First-principles data

ordered Ta0.1875Nb0.8125 (Amm2) | r2SCAN meta-GGA | interband ε2 (3 eV) 19 | interband ε2 (5 eV) 23
SrAg2Se2 (P-3m1) | r²SCAN+rVV10 (remark: without LO-TO splitting) | highest zone-center phonon frequency 169 cm-1